Computed values

Crystal, Symmetry, Case, Functional, Remark, Result
Se₈S, C2, temperature: 300, Boltzmann equation in r²SCAN+rVV10, relaxed again to a volume 9% smaller than its try's, "mean κ_lat at room temperature obtained by solving the phonon Boltzmann equation with r2SCAN force constants 1.59 W/(m K); minimum principal component of κph(300 K) from the BTE at the r²SCAN level 0.71 W/(m K); ratio of largest to smallest principal lattice thermal conductivity at room temperature from the phonon Boltzmann equation at the r²SCAN level 4.48; mean relative spectral width of the phonon modes at room temperature from Boltzmann transport theory at the r²SCAN level 3.08 %; off-diagonal fraction κOD/κL at room temperature (BTE, r2SCAN) 10.67 %"
Tl₃SeBr, C2/m, -, r²SCAN+rVV10, -, conduction-band effective mass along b 0.37 m_e; electron effective mass me* at 3° from c 0.40 m_e; me* at 3° from the (100) plane normal 0.68 m_e